According to r²SCAN+rVV10, P42/mnm MgTa2O6(101) on R-3c AlF3(01-12) has an ideal work of separation of 2.00 J m⁻², a shortest distance across the interface of 1.82 Å and an interface dipole of -2.11 eV.
At the r²SCAN+rVV10 level, Hf2S(0001)/VFeSb(110) (remark: this method failed a lab check: work of separation) shows an ideal work of separation of 4.02 J m⁻².
At the HSE06 hybrid DFT level, Au4SnGeSb2 [Cmmm] shows a mean density of states in a window of roughly ±0.4 eV centred on E_F of 0.381 states/eV per atom.
According to HSE06 hybrid DFT, Ba2MgWO6 [Fm-3m] (on the lattice of Ba2CdWO6) has a calculated energy band gap of 4.23 eV.
At the DFT (PBEsol) level, Cd6ZnTe7 [R3m] shows a lowest zone-center optical phonon frequency (negative if imaginary) of 16.78 1/cm, an average κ_L at room temperature of 4.071 W/mK, an in-plane (⊥ c) lattice thermal conductivity at room temperature of 4.050 W/mK, a lattice thermal conductivity parallel to c (300 K) of 4.112 W/mK and a κ_l,avg (300 K, no isotope scattering) of 4.137 W/mK.
At the r2SCAN meta-GGA level, BaCuP2O7 [P-1] shows an E above hull of 0.0 meV atom⁻¹, a cohesion energy of 5.41 eV atom⁻¹ and a mass density of 4.36 g/cm³.
According to PET-OMat-S (machine-learned potential), CaCo2O6 [P-31m] (+2.25% uniaxial strain along [11-20]) has a lowest zone-center optical phonon frequency (negative if imaginary) of 165.8 1/cm.
According to r2SCAN meta-GGA, ZrTi2Ni6 [P-1] has a mean atomic volume of 12.8 Å³/atom.
At the r2SCAN meta-GGA level, LaFeGa2 [Cmcm] shows a mean La Bader volume of 23.3 Å³, a mean Fe Bader volume of 16.2 Å³ and a mean Ga Bader volume of 20.9 Å³.
According to HSE06 hybrid DFT, a random alloy of Ca4BiPO [I4/mmm] has a calculated energy band gap of 1.64 eV.
According to DFT (PBEsol), Zr2Sn [P63/mmc] (on the lattice of Ti2Sn) has a bulk modulus K of 238 GPa.
According to r2SCAN meta-GGA, Li3Pm2DyS6 [C2/m] (remark: 4f levels left out) has an E above hull of 5 meV atom⁻¹ and a mass density of 4.31 g/cm³.
At the DFT (PBEsol) level, YPt2Ge2 [P4/nmm] (at 3 GPa) (remark: without LO-TO splitting) shows a highest phonon wavenumber at q = 0 (without LO–TO splitting) of 277 1/cm.
According to PBEsol+DMFT, hcp iron (+2.25% shear strain between [0001] and [1-100]) has a maximum PM-phase persistent d-shell moment of 0.331 Bohr magnetons, a maximum short-time (τ = 0) d-shell moment of 1.855 Bohr magnetons and a quasiparticle mass enhancement factor m*/m_b of 1.540.
At the HSE06 hybrid DFT level, Se-site P in Y6Te3Se2 [C2/m] (1 in 6) shows a substitution energy of -0.02 eV.
According to HSE06 hybrid DFT, Cs2CoPu3O12 [R-3m] has a calculated energy band gap of 1.23 eV.
According to r2SCAN meta-GGA, Zr4CoNiAs2 [Pm] has a magnitude of e²qQ/h at the Ni site of 10.4 MHz and a highest pure quadrupole resonance frequency of nickel of 6.00 MHz.
According to r2SCAN meta-GGA, TbCo2Ge2 [I4/mmm] has a Drude plasma frequency of 3.48 eV, a v_F,rms of 3.85 ×10⁵ m/s, a bulk resistivity × electron mean free path of 16.5 ×10⁻¹⁶ Ω m², a ħω_p,min of 3.13 eV, a ħω_p (max) of 4.09 eV and a ρ × λ (best axis) of 12.7 ×10⁻¹⁶ Ω m².
According to r2SCAN meta-GGA, ScCu2Si2 [I4/mmm] has an electron-phonon coupling parameter λ_ep of 0.17, a Σλ_ν/λ for the three lowest phonon branches (ν = 1–3) of 24 %, a superconducting critical temperature T_c of 0.00 K, a T_c (anisotropic) of 0.00 K, a phonon-enhanced Sommerfeld coefficient of 2.8 mJ/(K² mol of formula units) and a D(E_F) including both spins of 0.20 per eV per atom.
At the DFT-LDA level, LiBiO2 [P2_1/m] shows an E_f of -1.73 eV atom⁻¹.
At the r2SCAN meta-GGA level, Cu2Ga2TeSe3 [C2] shows a phonon cutoff frequency of 252 1/cm, an ω_LO,max at Γ of 252 1/cm, a first moment of the normalized phonon density of states of 148 1/cm, an equivalent Debye temperature for the first phonon frequency moment of 284 K, a maximum phonon gap of 20 1/cm and a zero-point energy (ZPE) of 27.5 meV atom⁻¹.
At the r²SCAN+rVV10 level, a Be(0001)/B-ended MoB2(0001) stack shows an ideal work of separation of 2.78 J m⁻², a W_adh (upper limit 2 × metal surface energy) of 2.78 J m⁻², a contact angle (CA) of 67 deg and an interface distance d_int of 1.67 Å.
According to HSE06 hybrid DFT, Sr3Se2Te [P-3m1] has a calculated energy band gap of 2.57 eV.
At the r2SCAN meta-GGA level, BaPt2Au [P6_3/mmc] shows a mass density of 11.82 g/cm³, a cohesion energy of 4.82 eV atom⁻¹ and a DOS at E_F of 0.526 per eV per atom.
According to HSE06 hybrid DFT, As on Si's site next to Ga on Si's site in diamond cubic Si [Fd-3m] has a magnetic moment (q = 0) of 0 Bohr magnetons.
According to HSE06 hybrid DFT, Cs3Sb2Br6Cl3 [P-3m1] has a calculated energy band gap of 2.55 eV.
At the MACE-MPA-0 (machine-learned potential) level, HfTaNbC2 [Imm2] (-1% biaxial strain in the (001) plane) shows a lowest zone-center optical phonon frequency (negative if imaginary) of 112.7 1/cm.
According to r2SCAN meta-GGA, Na4(AsO4)(OH) [Pnma] has a mean on-site force constant Φ_ii of Na of 58 N/m, a mean on-site force constant Φ_ii of H of 282 N/m, a mean on-site force constant Φ_ii of As of 816 N/m and a mean on-site force constant Φ_ii of O of 258 N/m.
According to DD-r²SCANH with spin-orbit coupling, scandium arsenate [I4_1md] has a calculated energy band gap of 3.36 eV.
According to r2SCAN meta-GGA, Na2UO2(P2O7) [Pna2_1] has a G of 25.4 GPa, an E-modulus of 66.7 GPa, a Poisson's ratio of 0.31, a mass density of 4.33 g/cm³, a bulk modulus −V(∂P/∂V) of 57.3 GPa and a Ranganathan–Ostoja-Starzewski anisotropy index of 2.3.
According to r²SCAN+rVV10, C5H16CrN2O4 [P-1] has a mean net atomic charge of N from Bader analysis of -1.18 e, a mean net atomic charge of H from Bader analysis of 0.22 e, a mean net atomic charge of Cr from Bader analysis of 2.17 e, a mean net atomic charge of C from Bader analysis of 0.11 e and a mean net atomic charge of O from Bader analysis of -0.95 e.
According to r2SCAN meta-GGA, BaMg5Si2 [Immm] has a real part of the dielectric constant at a wavelength of 633 nm of 12 and a dielectric loss factor ε″ at 633 nm wavelength of 24.